Ni8As2P [#12], under biaxial strain of -1.6% in the (001) plane | r²SCAN | density of states within about 0.4 eV of the Fermi level: 0.531 states/eV per atom | energy relative to the unstrained cell: 4.523 meV/atom | mean in-plane stress, positive in tension: -4.102 GPa
Sc4CSe3 [Cmmm], Mo substituting for Sc (12-fold site), 1 in 16 | r2SCAN+D3(BJ)-ATM | density of states within about 0.4 eV of the Fermi level: 0.354 states/eV per atom